Computed values

Compound	Symmetry	Functional	Result
Ti3SSe5	P3m1	optB88-vdW	volume of the conventional unit cell (Z = 1) 197.6 Å³
CuScSe2	I-42d	DFT-PBEsol	volume of the unit cell 377.8 Å³; number of formula units Z 4
CrCdSTe	P3m1	PET-OMat-S (machine-learned potential)	cell volume (Z = 1) 89.08 Å³; volume per atom 22.27 Å³
Ca2AgCoN2	Pmmm	DFT (r2SCAN)	unit cell volume (Z = 1) 96.84 Å³; volume per atom 16.14 Å³
TiPtTe4	P2/m	PBE+D3(BJ)	unit-cell volume (Z = 1) 152.7 Å³; volume per atom 25.45 Å³
ScNi5	P6/mmm	DFT-PBEsol	unit-cell volume (Z = 1) 73.98 Å³
ZrSn3S7Se	P3m1	rVV10	unit cell volume 286.7 Å³; number of formula units Z 1
Ni2CdPb	P-6m2	PET-OMat-S (machine-learned potential)	cell volume 217.2 Å³; number of formula units Z 3
Ag2FeGaO4	P-3m1	r2SCAN+U	volume of the conventional unit cell 97.76 Å³; number of atoms in the cell 8
Al2SbBi	P4mm	optB88-vdW	volume of the conventional unit cell 117.0 Å³; number of atoms in the cell 4; volume per atom 29.26 Å³
MgIn2S3	P-3m1	DFT (r2SCAN)	volume of the unit cell (6 atoms) 125.6 Å³
Ga7AlN2As6	R3m	DFT-PBE	unit cell volume (hexagonal axes) 980.9 Å³; number of formula units Z 3